According to r²SCAN, Y2FeNiAl4 in Amm2 has an E_hull of 62 meV/atom, a cohesive energy per atom of 4.49 eV per atom, a DOS(EF) of 0.57 per eV per atom, a bare electronic specific heat coefficient γ of 10.64 mJ/(mol K²) and a calculated density of 4.59 g cm⁻³. According to r²SCAN, MgAuGa in P-62m has a S_vib(50 K) of 17.7 J/(mol K), a S_vib(100 K) of 46.2 J/(mol K), a S_vib(200 K) of 89.1 J/(mol K), a S_vib(298 K) of 117.0 J/(mol K), a S_vib(600 K) of 168.0 J/(mol K) and a S_vib(1000 K) of 206.1 J/(mol K). At the PBEsol+DMFT at 600 K with a fixed double counting level, Nd3Ni2Sn7 in Cmmm (remark: 4f levels left out) shows a magnetic-ion contribution to the states at the poorer edge of the DMFT gap (0 if there is no gap or a wide band sets it) of 0.00 % and an electronic heat capacity coefficient by DMFT of 10.0 mJ/(mol K²). At the r²SCAN level, Zr2Pd4Zn3 in C2/m shows an E_hull of 27 meV/atom, a cohesive energy per atom of 4.20 eV per atom, a DOS(EF) of 0.35 per eV per atom, a bare electronic specific heat coefficient γ of 7.38 mJ/(mol K²) and a calculated density of 9.36 g cm⁻³. According to r²SCAN, Ba3Fe2PtO9 in C2/m has an E_hull of 74 meV/atom, a cohesive energy per atom of 5.13 eV per atom, a DOS(EF) of 0.36 per eV per atom, a bare electronic specific heat coefficient γ of 12.6 mJ/(mol K²), a calculated density of 7.53 g cm⁻³ and a ΔHf (incl. SOC) of -2.025 eV per atom. At the PBEsol+DMFT level, VSb2S6 in R3 shows an electronic specific-heat coefficient γ of 12.870 mJ/(mol K²). At the r²SCAN level, WNi14Cu in P4/mmm shows an E_hull of 47 meV/atom, a cohesive energy per atom of 4.79 eV per atom, a DOS(EF) of 1.08 per eV per atom, a bare electronic specific heat coefficient γ of 40.6 mJ/(mol K²), a calculated density of 10.22 g cm⁻³ and a ΔHf (incl. SOC) of 0.028 eV per atom. At the r²SCAN level, Ni2Ir in P-3m1 shows an E_hull of 65 meV/atom, a cohesive energy per atom of 5.43 eV per atom, a DOS(EF) of 1.07 per eV per atom, a bare electronic specific heat coefficient γ of 7.59 mJ/(mol K²), a calculated density of 14.07 g cm⁻³ and a ΔHf (incl. SOC) of 0.043 eV per atom.